{"formula": "B4SbAs3", "sg": "Pmn21", "xc": "HSE06 hybrid DFT", "magnetic moment [μB/formula unit]": 0.00}
{"formula": "gallium nitride Ga7N6", "sg": "P3m1", "xc": "r2SCAN meta-GGA", "magnetic moment [μB/formula unit]": 0.00}
{"formula": "full-Heusler Rh2MnGe", "xc": "GGA-PBE", "magnetic moment [μB/formula unit]": 4.69}
{"formula": "yttrium aluminum carbide YAlC", "sg": "Cmcm", "xc": "rev-vdW-DF2", "magnetic moment [μB/formula unit]": 0.00}
{"formula": "Pd-Cu-Al compound PdCu2Al6", "sg": "P-62m", "xc": "r2SCAN meta-GGA", "magnetic moment [μB/formula unit]": 0.00}
{"formula": "Co3Pd", "sg": "P-6m2", "xc": "vdW-DF2", "magnetic moment [μB/formula unit]": 5.32}
{"formula": "CuSrBaSi2O7", "sg": "P2_1", "xc": "HSE06 hybrid DFT", "remark": "another spin order may be lower", "magnetic moment [μB/formula unit]": 1.00}
{"formula": "lead bismuth vanadium oxide PbBiVO5", "sg": "C2/m", "xc": "r2SCAN meta-GGA", "magnetic moment [μB/formula unit]": 0.00}
{"formula": "copper tantalum oxide Cu2Ta4O11", "sg": "C2/c", "xc": "HSE06 hybrid DFT", "magnetic moment [μB/formula unit]": 0.00}
{"formula": "copper tantalum telluride CuTa4Te4", "sg": "Pbam", "xc": "rev-vdW-DF2", "magnetic moment [μB/formula unit]": 0.00}
{"formula": "potassium chromium selenide KCrSe2", "sg": "R-3m", "xc": "r2SCAN meta-GGA", "magnetic moment [μB/formula unit]": 3.0}
{"formula": "nickel chromium sulfide Ni2CrS4", "sg": "Imma", "xc": "r2SCAN+rVV10", "magnetic moment [μB/formula unit]": 2.15}
{"formula": "yttrium magnesium zirconium nitride Y7MgZr8N16", "sg": "P-1", "xc": "r2SCAN meta-GGA", "magnetic moment [μB/formula unit]": 0.00}
{"formula": "strontium lanthanum iron oxide SrLa2FeO5", "sg": "I4/mcm", "xc": "PBE+U", "magnetic moment [μB/formula unit]": 4.00}
{"formula": "PuIr2Si2", "sg": "P4/nmm", "xc": "optB86b-vdW", "remark": "not the ground state", "magnetic moment [μB/formula unit]": 4.93}
{"formula": "Ta-Nb-Mn compound Ta2Nb2Mn", "sg": "I4/mmm", "xc": "r2SCAN meta-GGA", "magnetic moment [μB/formula unit]": 0.00}
{"formula": "Y5AsSe4", "sg": "Immm", "xc": "r2SCAN meta-GGA", "magnetic moment [μB/formula unit]": 0.00}
{"formula": "α-Sn3Co", "xc": "r2SCAN+rVV10", "magnetic moment [μB/formula unit]": 0.00}
{"formula": "indium iron chloride InFeCl6", "sg": "P-1", "xc": "r2SCAN meta-GGA", "magnetic moment [μB/formula unit]": 0.00}
{"formula": "calcium tin antimonide Ca5SnSb2", "sg": "I4/mcm", "xc": "r2SCAN+rVV10", "magnetic moment [μB/formula unit]": 0.99}
{"formula": "lithium iron aluminum oxide Li2FeAlO4", "sg": "Pmn2_1", "xc": "rSCAN", "remark": "other calculations of this phase find no net moment", "magnetic moment [μB/formula unit]": 5.00}
{"formula": "MnCoPtNi", "sg": "Pmmm", "xc": "GGA-PBEsol", "remark": "another spin order may be lower", "magnetic moment [μB/formula unit]": 4.38}
{"formula": "(SOCl2)2(Cl2)", "sg": "C2/m", "xc": "r2SCAN+D4", "magnetic moment [μB/formula unit]": 0.00}
{"formula": "quadruple perovskite CaCu3Mn4O12", "sg": "Im-3", "xc": "r2SCAN+U", "magnetic moment [μB/formula unit]": 9.0}
{"formula": "Fe6GeSi", "sg": "P4/mmm", "xc": "r2SCAN meta-GGA", "magnetic moment [μB/formula unit]": 10.20}
{"formula": "Sr2GaNbO6", "sg": "R-3m", "xc": "r2SCAN+rVV10", "magnetic moment [μB/formula unit]": 0.00}
{"formula": "calcium rhodium platinum oxide CaRhPtO6", "sg": "P312", "xc": "GGA-PBEsol", "remark": "another spin order may be lower", "magnetic moment [μB/formula unit]": 2.78}
{"formula": "KGdTe2", "sg": "R-3m", "xc": "DFT-LDA", "remark": "other calculations of this phase find no net moment", "magnetic moment [μB/formula unit]": 7.0}
{"formula": "nickel silicide Ni31Si12", "sg": "P321", "xc": "revPBE+D3", "magnetic moment [μB/formula unit]": 0.00}
{"formula": "Cu2GeSe4", "sg": "I-42m", "xc": "r2SCAN meta-GGA", "magnetic moment [μB/formula unit]": 0.00}
{"formula": "barium cobalt fluoride BaCo2F6", "sg": "P-31m", "xc": "LDA+SOC", "magnetic moment [μB/formula unit]": 5.99}
{"formula": "iron cobalt germanide Fe6CoGe", "sg": "R-3m", "xc": "r2SCAN meta-GGA", "magnetic moment [μB/formula unit]": 17.18}